NiFeB₂ (Amm2, No. 38) was studied in r²SCAN, where its incompressibility equals 262 GPa.
Within r²SCAN, CuLa₈Si₂ (C2/m, No. 12) is found to have an incompressibility of 37 GPa.
Within r2SCAN+rVV10, C₁₂H₁₄O₂ (P1̄, No. 2) is found to have an incompressibility of 13 GPa.
PdRh₆Mn (P4/mmm, No. 123) was studied in r²SCAN, where its incompressibility equals 234 GPa.
GaCdAsSe (R3m, No. 160) was studied in r²SCAN, where its incompressibility equals 61 GPa.